Simulation summary

At the DFT-PBEsol level, Al5 As1 P2 Sb2 (P1) (remark: doubtful: it relaxed to a cell whose proportions differ from the given one's by over 8%) shows a unit cell volume (20 atoms) of 482.8 Å³.
According to DFT (LDA), Ni1 Sc1 (Pm-3m) has a volume of the conventional unit cell (Z = 1) of 29.23 Å³.
At the r²SCAN+rVV10 level, Gd1 N3 O9 (P2_1/c) shows a volume of the unit cell (52 atoms) of 650.5 Å³.
At the hybrid DFT (HSE06) level, Ge1 N8 Pb1 Si4 (I-4) shows a volume of the conventional unit cell (Z = 2) of 303.4 Å³ and a volume per atom of 10.84 Å³.
At the TM level, Mo3 Nb2 (R-3m) shows a unit cell volume (hexagonal axes, Z = 3) of 245.9 Å³ and a volume per atom of 16.39 Å³.
According to MEAM (force field), Co1 Cu1 (R-3m) has a cell volume (hexagonal axes, 6 atoms) of 69.65 Å³.
At the DFT (r2SCAN) level, Pd4 Y3 (R-3) shows a unit cell volume (hexagonal axes, Z = 6) of 866.3 Å³ and a volume per atom of 20.63 Å³.
At the DFT-PBEsol level, C1 Cr1 N1 Zr1 (P4/mmm) (remark: not the ground state) shows a volume of the unit cell of 43.23 Å³ and a number of atoms in the cell of 4.
According to MACE-MPA-0 (machine-learned potential), C7 Hf1 Si6 (R3m) has a unit-cell volume (hexagonal axes) of 477.1 Å³ and a number of atoms in the cell of 42.
According to DFT-PBE, LiAlS2 (P3m1) has a unit-cell volume of 80.70 Å³ and a number of formula units Z of 1.
At the DFT-PBE level, F5 Li1 (R3m) shows a cell volume (hexagonal axes) of 266.6 Å³ and a number of atoms in the cell of 18.
According to r²SCAN+SOC, Cu1 In1 (P6_3/mmc) has a unit-cell volume (Z = 2) of 74.36 Å³ and a volume per atom of 18.59 Å³.
At the DFT (r2SCAN) level, Fe2 Ni5 Zn1 (I4/mmm) shows a cell volume V (16 atoms) of 177.4 Å³.
At the r²SCAN+rVV10 level, Co1 Ir2 S5 (C2/c) shows a cell volume V (Z = 4) of 504.3 Å³.
According to PBE+D3(BJ), NbBr4 (C2/m) has a cell volume (Z = 4) of 574.1 Å³.
According to DFT (LDA), SrCaBr4 (P2/m) has a unit-cell volume of 187.9 Å³ and a number of formula units Z of 1.
According to DFT (r2SCAN), β-dichromium nitride has a volume of the conventional unit cell (Z = 3) of 86.11 Å³.
At the DFT (r2SCAN) level, Ag2 Al1 In1 Te4 (I-4) shows a cell volume V of 518.1 Å³ and a number of formula units Z of 2.
According to DFT (r2SCAN), Cs1 F6 Pb2 (Fm-3m) has a unit cell volume (Z = 4) of 803.2 Å³.
According to PET-OMAD-S (machine-learned potential), Mg2LaYPd2Si4 (C222) has a volume of the conventional unit cell of 363.5 Å³, a number of atoms in the cell of 20 and a volume per atom of 18.18 Å³.
According to DFT-PBE, As1 Fe1 K1 (P4/nmm) has a volume of the unit cell of 167.9 Å³, a number of formula units Z of 2 and a volume per atom of 27.99 Å³.
According to r²SCAN+rVV10, Br6 H2 Pd1 (C2/c) has a cell volume V of 990.0 Å³, a number of formula units Z of 4 and a volume per atom of 27.50 Å³.
At the DFT-PBEsol level, delafossite LaCuO2 (R-3m) shows a volume of the conventional unit cell (hexagonal axes, 12 atoms) of 212.2 Å³.
At the PET-OMat-S (machine-learned potential) level, O6 Rb1 Re2 (Fd-3m) shows a conventional cell volume (72 atoms) of 1101 Å³ and a volume per atom of 15.30 Å³.
According to HSE06+D3, Al1 As1 Se1 Si1 (P3m1) has a unit-cell volume (4 atoms) of 96.94 Å³ and a volume per atom of 24.23 Å³.
According to rev-vdW-DF2, Cr1 S4 Ta1 (P-6m2) has a cell volume of 106.2 Å³ and a number of formula units Z of 1.
According to r²SCAN+rVV10, Pt3 S3 Se1 Tl2 (Pm) has a volume of the conventional unit cell of 190.0 Å³, a number of formula units Z of 1 and a volume per atom of 21.11 Å³.
At the r²SCAN+rVV10 level, Ag1 Hg2 In1 Te4 (I-42m) shows a unit cell volume of 545.3 Å³ and a number of formula units Z of 2.
At the DFT (LDA) level, S4 Ti1 Zr1 (P-3m1) shows a conventional cell volume of 114.3 Å³ and a number of formula units Z of 1.
According to DFT-PBEsol, Al1 Ga2 Pt9 (P-3m1) has a unit-cell volume (12 atoms) of 175.9 Å³.
According to DFT-PBEsol, As2 F12 K1 Rb1 (P-1) has a cell volume of 243.0 Å³ and a number of formula units Z of 1.
According to PET-MAD-S 1.6 (machine-learned potential), BaSeCl (Immm) has a volume of the unit cell (12 atoms) of 408.2 Å³.